Simulation summary

hexagonal AlCoNb in P-62m, hexagonal; r²SCAN; plasma frequency: 1.21 eV; rms Fermi velocity: 2.52 ×10⁵ m/s; resistivity times mean free path: 91.6 ×10⁻¹⁶ Ω m²; lowest plasma frequency: 1.08 eV; highest plasma frequency: 1.27 eV; resistivity times mean free path along best axis: 85.8 ×10⁻¹⁶ Ω m²